DFT results

At the r2SCAN+rVV10 level, palladium(100) [Fm-3m] on InGaN$_{2}$(010) [Pmc2$_{1}$] [wurtzite (10-10)], coincidence cell 2 shows a minimum distance across the interface d$_{min}$ of 2.05 Å and an interface dipole (ID) of 0.417 eV.
According to r2SCAN+rVV10, CaGa$_{4}$O$_{7}$(20-1) [C2/c] on BaAgP(0001) [P6$_{3}$/mmc] has a minimum distance across the interface d$_{min}$ of 2.30 Å.
According to r2SCAN+rVV10, vanadium monoboride (010) [Cmcm] on silver gallium selenide (101) [I-42d] has a minimum distance across the interface d$_{min}$ of 2.23 Å and an interface dipole (ID) of -1.15 eV.
At the r2SCAN+rVV10 level, Pm-3m MgAg(111) on P63mc CdS(10-10) shows a minimum distance across the interface d$_{min}$ of 2.44 Å and an interface dipole (ID) of -1.21 eV.
At the r2SCAN+rVV10 level, niobium diselenide (0001) [P6$_{3}$/mmc] on CdZnTe$_{2}$(112) [P-4m2] [zincblende (110)] shows a minimum distance across the interface d$_{min}$ of 3.37 Å and an interface dipole (ID) of 0.39 eV.
According to r2SCAN+rVV10, Pm-3m Ni3Ge(110) on Pnma Sr3GeO(100) has a minimum distance across the interface d$_{min}$ of 2.24 Å and an interface dipole (ID) of 2.11 eV.
At the r2SCAN+rVV10 level, Pm-3m ScAl3(100) on P21/c HfO2(111) shows a minimum distance across the interface d$_{min}$ of 1.97 Å and an interface dipole (ID) of -0.00708 eV.
At the r2SCAN+rVV10 level, platinum(100) [Fm-3m] on barium peroxide (001) [I4/mmm] shows a minimum distance across the interface d$_{min}$ of 1.97 Å and an interface dipole (ID) of 1.75 eV.
According to r2SCAN+rVV10, titanium aluminide (001) [P4/mmm] on cadmium fluoride (111) [Fm-3m] has a minimum distance across the interface d$_{min}$ of 1.99 Å and an interface dipole (ID) of -0.136 eV.
At the r2SCAN+rVV10 level, palladium(100) [Fm-3m] on yttrium oxyorthogermanate (20-1) [C2/c] shows a minimum distance across the interface d$_{min}$ of 2.05 Å and an interface dipole (ID) of 1.02 eV.
According to r2SCAN+rVV10, Fd-3m C(100) on P63/mmc MoTe2(0001) has a minimum distance across the interface d$_{min}$ of 2.35 Å.
At the r2SCAN+rVV10 level, palladium(111) [Fm-3m] on rubidium hexachlorotellurate (111) [Fm-3m] shows a minimum distance across the interface d$_{min}$ of 2.52 Å and an interface dipole (ID) of 1.04 eV.
At the r2SCAN+rVV10 level, aluminum(110) [Fm-3m] on SrAu$_{2}$O$_{4}$(110) [I4$_{1}$/a] shows a minimum distance across the interface d$_{min}$ of 1.75 Å and an interface dipole (ID) of -0.695 eV.
According to r2SCAN+rVV10, molybdenum phosphide (0001) [P-6m2] on SrZnF$_{4}$(101) [I4$_{1}$/a] has a minimum distance across the interface d$_{min}$ of 2.11 Å and an interface dipole (ID) of 0.36 eV.
According to r2SCAN+rVV10, palladium diantimonide (100) [Pa-3] on lithium hydride (100) [Fm-3m] has a minimum distance across the interface d$_{min}$ of 2.96 Å and an interface dipole (ID) of 0.425 eV.
According to r2SCAN+rVV10, TbHg(100) [Pm-3m] on Cu$_{2}$ZnSiTe$_{4}$(001) [I-42m] has a minimum distance across the interface d$_{min}$ of 2.72 Å and an interface dipole (ID) of -1.00 eV.